DFT results

At the r2SCAN+U level, the cesium copper mercury fluoride Cs$_3$Cu$_2$HgF$_9$ (space group C2, no. 5) shows a net spin moment of 0.00 μ_B/atom.
According to LDA, Sc2Mn3RuSi4 (space group C222) has a net spin moment of 0.66 μ_B/atom.
According to r2SCAN, the cerium palladium silicide Ce$_3$Pd$_4$Si$_4$ (space group Immm, no. 71) has a net spin moment of 0.00 μ_B/atom.
According to r2SCAN, the V-Rh-Al compound VRh$_4$Al$_5$ (space group P4/mmm, no. 123) has a net spin moment of 0.00 μ_B/atom.
At the r2SCAN level, the zirconium phosphide Zr$_3$P (space group I$\bar{4}$, no. 82) shows a net spin moment of 0.00 μ_B/atom.
At the r2SCAN level, alpha-BaTi(PO$_4$)$_2$ shows a net spin moment of 0.00 μ_B/atom.
At the r2SCAN+U+rVV10 level, the bismuth vanadium oxide Bi$_2$VO$_4$ (space group P2$_1$/c, no. 14) (remark: the magnetic order is undecided) shows a net spin moment of 0.00 μ_B/atom.
According to LDA, the Mn-Co-In compound MnCoIn (space group I4mm, no. 107) has a net spin moment of 1.43 μ_B/atom.
At the r2SCAN+rVV10 level, MoAs$_2$Te$_2$ (space group P3m1, no. 156) shows a net spin moment of 0.00 μ_B/atom.
At the r2SCAN+rVV10 level, Cs2NaCrAs2 (space group Ibam) shows a net spin moment of 0.50 μ_B/atom.
According to r2SCAN, the Co-Ga compound Co$_7$Ga$_3$ (space group C2/m, no. 12) has a net spin moment of 1.08 μ_B/atom.
According to r2SCAN+rVV10, Ba2GdAlSe5 (space group P-1) has a net spin moment of 0.00 μ_B/atom.
According to r2SCAN, Sc$_4$SiTe$_3$ (space group P2/c, no. 13) has a net spin moment of 0.00 μ_B/atom.
According to vdW-DF-C09, Co3Ni2Cu (space group P4mm) has a net spin moment of 0.97 μ_B/atom.
According to LDA, the Co-Rh-Au compound CoRh$_2$Au (space group I$\bar{4}$m2, no. 119) has a net spin moment of 0.70 μ_B/atom.
According to WC, the manganese indium germanide Mn$_2$InGe (space group I4mm, no. 107) (remark: doubtful: the result may owe much to the strain of another method's geometry) has a net spin moment of 1.48 μ_B/atom.